DFT results

DFT (r2SCAN) run on Y4Ag3Au (P4/mmm) finished: ωp = 4.96 eV, root-mean-square Fermi velocity = 6.43 ×10⁵ m/s, resistivity–mean free path product (ρλ) = 13.2 ×10⁻¹⁶ Ω m², lowest free-carrier plasma energy = 4.74 eV, maximum plasma frequency = 5.07 eV, ρλ product along the best axis = 12.4 ×10⁻¹⁶ Ω m²
DFT (r2SCAN) run on YZr2Cu (Immm) finished: ωp = 4.02 eV, root-mean-square Fermi velocity = 3.91 ×10⁵ m/s, resistivity–mean free path product (ρλ) = 12.6 ×10⁻¹⁶ Ω m², lowest free-carrier plasma energy = 3.16 eV, maximum plasma frequency = 4.48 eV, ρλ product along the best axis = 10.1 ×10⁻¹⁶ Ω m²
DFT (r2SCAN) run on Ta2MnPd8 (C2/m) finished: ωp = 2.49 eV, root-mean-square Fermi velocity = 2.60 ×10⁵ m/s, resistivity–mean free path product (ρλ) = 23.3 ×10⁻¹⁶ Ω m², lowest free-carrier plasma energy = 2.29 eV, maximum plasma frequency = 2.74 eV, ρλ product along the best axis = 20.6 ×10⁻¹⁶ Ω m²
r²SCAN+rVV10 run on Y4Se2S (R-3m) finished: ωp = 3.08 eV, root-mean-square Fermi velocity = 4.02 ×10⁵ m/s, resistivity–mean free path product (ρλ) = 22.5 ×10⁻¹⁶ Ω m², lowest free-carrier plasma energy = 2.68 eV, maximum plasma frequency = 3.25 eV, ρλ product along the best axis = 20.8 ×10⁻¹⁶ Ω m²
DFT (r2SCAN) run on SrPdGa (Pbcm) finished: ωp = 3.32 eV, root-mean-square Fermi velocity = 5.18 ×10⁵ m/s, resistivity–mean free path product (ρλ) = 26.0 ×10⁻¹⁶ Ω m², lowest free-carrier plasma energy = 1.64 eV, maximum plasma frequency = 4.43 eV, ρλ product along the best axis = 16.7 ×10⁻¹⁶ Ω m²
DFT (r2SCAN) run on SrAgAlGe2 (I-4m2) finished: ωp = 3.56 eV, root-mean-square Fermi velocity = 5.26 ×10⁵ m/s, resistivity–mean free path product (ρλ) = 22.7 ×10⁻¹⁶ Ω m², lowest free-carrier plasma energy = 3.43 eV, maximum plasma frequency = 3.63 eV, ρλ product along the best axis = 21.7 ×10⁻¹⁶ Ω m²
DFT (r2SCAN) run on La2AuGa3 (Pmm2) finished: ωp = 3.05 eV, root-mean-square Fermi velocity = 3.66 ×10⁵ m/s, resistivity–mean free path product (ρλ) = 21.0 ×10⁻¹⁶ Ω m², lowest free-carrier plasma energy = 2.77 eV, maximum plasma frequency = 3.25 eV, ρλ product along the best axis = 16.6 ×10⁻¹⁶ Ω m²
r²SCAN+rVV10 run on SnIrS3 (P2_1/m) finished: ωp = 1.56 eV, root-mean-square Fermi velocity = 2.52 ×10⁵ m/s, resistivity–mean free path product (ρλ) = 54.4 ×10⁻¹⁶ Ω m², lowest free-carrier plasma energy = 1.19 eV, maximum plasma frequency = 1.93 eV, ρλ product along the best axis = 36.0 ×10⁻¹⁶ Ω m²